First-principles data

Within DFT (r2SCAN), CsPd2F5 (space group Imma) is found to have an avg. Bader vol. (Cs) of 34.7 Å^3, an avg. Bader vol. (Pd) of 16.1 Å^3 and an avg. Bader vol. (F) of 14.1 Å^3.
SrY4Mg5 (space group P4/mmm) was studied in DFT (r2SCAN) (remark: the magnetic order is undecided), where its largest atomic magnetic moment equals 0.12 μ_B, its magnetisation μ0M equals 0.01 T and its absolute DOS spin polarization at EF equals 2 %.
Sr2NBr (strontium nitride bromide) (space group No. 194) was studied in r2SCAN+rVV10, where its splitting of the top two valence bands equals 0.00 eV.
W4Ru5Ag (space group No. 12) was studied in DFT (PBEsol), where its bulk modulus B0 equals 300 GPa.
CsK5I6 (space group No. 12) was studied in hybrid DFT (HSE06), where its calculated lowest direct bandgap equals 4.96 eV, its calculated band gap with SOC equals 4.62 eV and its calculated lowest direct bandgap including spin-orbit interaction equals 4.62 eV.
Ca2ZrN2 (space group No. 164) was studied in r2SCAN+rVV10, where its bulk modulus B0 equals 89 GPa.
TiO2 (101) (I4_1/amd) covered by RbTmS2 (0001) (R-3m) was studied in r2SCAN+rVV10, where its interfacial work of separation equals 0.427 J/m2, its shortest nearest-neighbor distance across the interface equals 2.82 Å and its interface dipole equals -3.70 eV.
SrLiSn (space group No. 187) was studied in hybrid DFT (HSE06), where its near-Fermi-level density of states (DOS, window half-width ≈ 0.4 eV) equals 0.196 states/eV per atom.